DFT-LDA run on AlIn3Sb4 in P-43m finished: ΔH_mix relative to AlSb (F-43m) and InSb (F-43m) = 5.681 meV/atom